Computed values

compound, theory, remark, low-frequency dielectric constant
amorphous 73.9In2O3–26.1GeO2 (mol%), DFT-r2SCAN, a learned potential made the glass, 15.081
amorphous 46Ta2O5–54TiO2 (mol%), DFT-r2SCAN, a learned potential made the glass, 21.751